First-principles data

Crystal, Symmetry, Method, Result
Rb3SbSeTe3, R3m, LDA, volume of the conventional unit cell (hexagonal axes) 881.5 Å³; number of formula units Z 3
FeTi2Te3Se, Cm, PBEsol, unit cell volume (Z = 2) 290.6 Å³; volume per atom 20.76 Å³